Computed values

| Formula | Space group | Method | Unit cell volume (Z = 2) [Å³] |
|---|---|---|---|
| Rb2PbCl4 | I4/mmm | r²SCAN+rVV10 | 512.1 |